Calculated properties

Compound, Symmetry, System, Functional, Remark, Result
ZnCrTiS4, Imma, at 600 K, r²SCAN, -, lattice thermal conductivity within one 100 nm grain (a) 3.0 W/(m K); lattice thermal conductivity within one 100 nm grain (b) 3.4 W/(m K); lattice thermal conductivity within one 100 nm grain (c) 3.0 W/(m K)
Nb2W6Mn, P-3m1, -, r²SCAN, -, shear modulus 111 GPa; Young's modulus 288 GPa
Mo₂KSbO₈, P-1, -, r²SCAN, -, elastic constant (C11) 97.8 GPa; elastic constant (C12) 19.0 GPa; elastic constant (C13) 31.1 GPa; elastic constant (C22) 22.2 GPa; elastic constant (C23) 16.8 GPa; elastic constant (C33) 72.1 GPa
Bi₂SSe₂, R-3m, -, r²SCAN+D3(BJ), -, lowest optical phonon at the zone centre (negative if imaginary) 39.03 cm⁻¹
SnPd₂LaP, P4/nmm, -, r²SCAN, -, unscreened plasma energy of free electrons 3.94 eV; least unscreened plasma energy over polarisations 3.43 eV; lowest plasmon 13.69 eV; sunlight absorbed by an opaque piece 48 %; daylight through a 10 nm film 31 %; width of hyperbolic range 0.00 eV
ZnCdSeS, P3m1, -, r²SCAN, -, "electrons per atom (filled shells, S 3p) 5.2; band centre from the valence band top (filled shells, S 3p) -2.31 eV"
Ge₂AsTe₆, C2/c, sulfur interstitial (Sᵢ), r²SCAN+rVV10, with one Te atom pushed out of its site, volume that one added S atom takes up 46.8 Å³
VAlO₃, P-1, -, GW (G₀W₀@r²SCAN), -, calculated least direct gap 1.61 eV; calculated band gap with spin-orbit coupling 1.59 eV; quasiparticle weight at valence top 0.65; quasiparticle weight at conduction bottom 0.66
LaMgPd4Al2, R-3m, -, r²SCAN, -, field gradient Vzz (La) -14.5 ×10²¹ V/m²; field gradient's asymmetry (La) 0.00; quadrupole coupling size (La) 72.1 MHz; highest NQR line (La) 15.5 MHz; field gradient Vzz (Mg) 0.26 ×10²¹ V/m²; field gradient's asymmetry (Mg) 0.00
Au₃Pd₂Mn₂, C2/m, -, r²SCAN, -, shear modulus 46.9 GPa; Young's modulus 127 GPa; Poisson ratio 0.35; density 13.5 g/cm³; hydrostatic bulk modulus 145 GPa; universal anisotropy index 0.79
tetragonal NbGa₃(001) covered by cubic LaRh₂(100), -, -, r²SCAN+rVV10, -, work of separation 3.74 J/m²; shortest distance across 2.49 Å; contact potential -0.76 eV
Ca2CoPtN, P4/mmm, -, PET-OMat-S (machine-learned potential), -, formation energy -0.7 eV/atom
Ge5Si11, P1, "(001) surface, ending in half a plane of Ge over Si, Ge and Si, from the bulk band edges", r²SCAN, -, surface ionization energy 5.0 eV
ZnCuHf, P-6m2, "(11-20) surface, 6.4 Å film", r²SCAN+SOC, -, density of states within about 0.2 eV of the Fermi level 0.831 states/eV per atom
AlPtGe, F-43m, -, r²SCAN, -, plasma frequency 7.01 eV; rms Fermi velocity 9.90 ×10⁵ m/s; resistivity times mean free path 10.6 ×10⁻¹⁶ Ω m²
ZrZnCa₂S₅, Cmc2₁, -, r²SCAN, -, elastic constant (C11) 130 GPa; elastic constant (C12) 26.0 GPa; elastic constant (C13) 19.4 GPa; elastic constant (C22) 99.6 GPa; elastic constant (C23) 31.3 GPa; elastic constant (C33) 47.6 GPa